Simulation summary

- H4 N1 O4 Tc1 [I4_1/a, tetragonal]: r2SCAN+rVV10 distance to the next valence band 0.00 eV
- Pd1 Rb2 Se2 [Immm, orthorhombic]: r2SCAN+rVV10 distance to the next valence band 0.24 eV
- C9H6N12S4Zn4 [R3m]: r2SCAN+rVV10 distance to the next valence band 0.00 eV
- P2 Se1 [Cm, monoclinic]: r2SCAN+rVV10 distance to the next valence band 0.83 eV